glassy TeO₂, N on the O site (N(O))
functional: DFT-HSE06
remark: this method missed its lab check; a learned potential made the glass; only 3 of 6 sites gave a value
standard deviation over sites of the vertical charge transition level above the VBM, charge +1 to 0: 0.22 eV
standard deviation over sites of the vertical charge transition level above the VBM, charge 0 to +1: 0.31 eV